First-principles data

Al2InLiP4Sr (P-42m) | PET-OMat-S (machine-learned potential) | volume of the conventional unit cell 216.0 Å³ | number of atoms in the cell 9
S5SeZn6 (P31m) | r2SCAN | cell volume 240.7 Å³ | number of atoms in the cell 12
Bi4O11Ta2 (P-1) | r2SCAN | cell volume (34 atoms) 495.0 Å³
BNi6P2 (P-62m) | r2SCAN | volume of the unit cell (Z = 1) 89.82 Å³ | volume per atom 9.980 Å³
Ga2InPSb2 (Cmc21) | PET-OMAD-S (machine-learned potential) | volume of the unit cell (24 atoms) 651.4 Å³
MgCdZn4Se6 (P3m1) | PET-OMat-S+D3(BJ) (machine-learned potential) | cell volume V (12 atoms) 289.8 Å³ | volume per atom 24.15 Å³
C18H10Te2 (P21/c) | LDA | unit cell volume (60 atoms) 641.0 Å³
CrCsI6V (P312) | r2SCAN+U+rVV10 | unit-cell volume 387.6 Å³ | number of formula units Z 1
Al6As5P (P3m1) | GFN1-xTB (tight binding) | conventional cell volume (Z = 1) 259.0 Å³
HfW2O6 (Pbcn) | r2SCAN | unit cell volume (Z = 4) 410.4 Å³
As4La8PSb3 (I4/mmm) | PET-MAD-S 1.6 (machine-learned potential) | volume of the unit cell (32 atoms) 997.0 Å³
Al2Ga2Li (I4/mmm) | r2SCAN | cell volume 160.5 Å³ | number of formula units Z 2
cubic Laves phase lanthanum dialuminide | rev-vdW-DF2 | unit cell volume (24 atoms) 532.3 Å³
Lu2AuIn (Fm-3m) | r2SCAN | volume of the unit cell (16 atoms) 371.2 Å³
Pd2Pt3Sm (P6/mmm) | r2SCAN | cell volume 108.4 Å³ | number of atoms in the cell 6 | volume per atom 18.07 Å³
VFe4AlGe2 (R-3m) | PBEsol | volume of the conventional unit cell (hexagonal axes) 269.2 Å³ | number of formula units Z 3
Na3Ag3CoCl8 (R-3m) | r2SCAN+U | volume of the conventional unit cell (hexagonal axes, Z = 3) 1021 Å³
Pd3PtY4 (Pm) | r2SCAN | cell volume V 177.6 Å³ | number of formula units Z 1
AuPt (P-6m2) | MACE-MPA-0 (machine-learned potential) | unit cell volume (2 atoms) 33.63 Å³
HfN2Zr (P4/mmm) | PBEsol | unit-cell volume (12 atoms) 138.8 Å³
CuRuTi2 (Fm-3m) | SCAN | cell volume 226.6 Å³ | number of formula units Z 4
NbPtSe4 (P2/m) | r2SCAN+rVV10 | unit-cell volume (6 atoms) 135.7 Å³
C34H32N4O8Zn2 (P-1) | r2SCAN+rVV10 | unit cell volume (80 atoms) 735.2 Å³
BaGe2MgPt (I-4m2) | r2SCAN+SOC | volume of the conventional unit cell (Z = 2) 221.3 Å³